{"compound": "Ba3PtO4", "space_group": "No. 139", "method": "r2SCAN meta-GGA", "magnetic moment per formula unit [μB]": 0.00}
{"compound": "CoPdSb", "space_group": "No. 129", "method": "r2SCAN meta-GGA", "magnetic moment per formula unit [μB]": 0.00}